DFT results

[r2SCAN+rVV10] KBiGa2I6 in #146: average Bader volume per K atom = 23.2 Å3, average Bader volume per Bi atom = 24.8 Å3, average Bader volume per Ga atom = 23.9 Å3, average Bader volume per I atom = 52.0 Å3
[r2SCAN+rVV10] Ag2Te2Se5 in #46: average Bader volume per Ag atom = 23.2 Å3, average Bader volume per Te atom = 26.7 Å3, average Bader volume per Se atom = 29.9 Å3
[r2SCAN] Cs6Ti2O7 in #14: average Bader volume per Cs atom = 34.9 Å3, average Bader volume per Ti atom = 8.4 Å3, average Bader volume per O atom = 18.9 Å3
[r2SCAN] Sr3CaMg3 in #65: average Bader volume per Sr atom = 29.9 Å3, average Bader volume per Ca atom = 23.5 Å3, average Bader volume per Mg atom = 54.5 Å3
[r2SCAN] NiPt3Ge2 in #72: average Bader volume per Ni atom = 10.8 Å3, average Bader volume per Pt atom = 18.1 Å3, average Bader volume per Ge atom = 11.8 Å3
[r2SCAN+rVV10] BaMnSe3 in #15: average Bader volume per Ba atom = 26.9 Å3, average Bader volume per Mn atom = 10.1 Å3, average Bader volume per Se atom = 29.6 Å3
[r2SCAN] Hf3CoB7 in Cmcm: average Bader volume per Hf atom = 11.9 Å3, average Bader volume per Co atom = 9.2 Å3, average Bader volume per B atom = 8.7 Å3
[r2SCAN] LaNi6Ga4 in #187: average Bader volume per La atom = 20.0 Å3, average Bader volume per Ni atom = 13.4 Å3, average Bader volume per Ga atom = 13.6 Å3
[r2SCAN+rVV10] La3NBr6 in #61: average Bader volume per La atom = 21.0 Å3, average Bader volume per N atom = 15.6 Å3, average Bader volume per Br atom = 34.2 Å3
[r2SCAN] Fr2NaCoH6 in P-3m1: average Bader volume per Fr atom = 46.4 Å3, average Bader volume per Na atom = 10.0 Å3, average Bader volume per Co atom = 11.5 Å3, average Bader volume per H atom = 11.8 Å3
[r2SCAN] HfSe in #194: average Bader volume per Hf atom = 15.3 Å3, average Bader volume per Se atom = 23.1 Å3
[r2SCAN] Rh2AlSi in #63: average Bader volume per Rh atom = 18.8 Å3, average Bader volume per Al atom = 5.9 Å3, average Bader volume per Si atom = 10.3 Å3
[r2SCAN] Lu3CuO6 in #2: average Bader volume per Lu atom = 11.6 Å3, average Bader volume per Cu atom = 10.2 Å3, average Bader volume per O atom = 12.8 Å3
[r2SCAN] Ag8MnSe6 in #31: average Bader volume per Ag atom = 20.1 Å3, average Bader volume per Mn atom = 12.8 Å3, average Bader volume per Se atom = 26.6 Å3
[r2SCAN] Ba3Pd2O7 in #139: average Bader volume per Ba atom = 22.3 Å3, average Bader volume per Pd atom = 10.8 Å3, average Bader volume per O atom = 12.4 Å3
[r2SCAN] CaMgCuAl in C2/m: average Bader volume per Ca atom = 15.1 Å3, average Bader volume per Mg atom = 18.7 Å3, average Bader volume per Cu atom = 26.6 Å3, average Bader volume per Al atom = 24.6 Å3
[r2SCAN] Ca6Au5P in #65: average Bader volume per Ca atom = 13.7 Å3, average Bader volume per Au atom = 32.5 Å3, average Bader volume per P atom = 33.4 Å3
[r2SCAN+U] BaCo2Sn2O7 in #12: average Bader volume per Ba atom = 22.2 Å3, average Bader volume per Co atom = 9.0 Å3, average Bader volume per Sn atom = 9.5 Å3, average Bader volume per O atom = 12.8 Å3
[r2SCAN+rVV10] Rb2(SH)I in #11: average Bader volume per Rb atom = 30.2 Å3, average Bader volume per H atom = 8.2 Å3, average Bader volume per S atom = 41.2 Å3, average Bader volume per I atom = 61.4 Å3
[r2SCAN] SmRu2B2 in #70: average Bader volume per Sm atom = 17.9 Å3, average Bader volume per Ru atom = 17.6 Å3, average Bader volume per B atom = 9.9 Å3
[r2SCAN+rVV10] Cs2Mg3SiAs4 in #21: average Bader volume per Cs atom = 37.9 Å3, average Bader volume per Mg atom = 6.8 Å3, average Bader volume per Si atom = 15.7 Å3, average Bader volume per As atom = 41.9 Å3
[r2SCAN] NaPbYF6 in #102: average Bader volume per Na atom = 8.7 Å3, average Bader volume per Pb atom = 22.7 Å3, average Bader volume per Y atom = 12.6 Å3, average Bader volume per F atom = 18.4 Å3
[r2SCAN] Ba3Cu4Si4 in C2/m: average Bader volume per Ba atom = 26.0 Å3, average Bader volume per Cu atom = 18.2 Å3, average Bader volume per Si atom = 23.7 Å3
[r2SCAN+rVV10] K2LaSbTe4 in P2/m: average Bader volume per K atom = 22.7 Å3, average Bader volume per La atom = 23.7 Å3, average Bader volume per Sb atom = 25.9 Å3, average Bader volume per Te atom = 50.0 Å3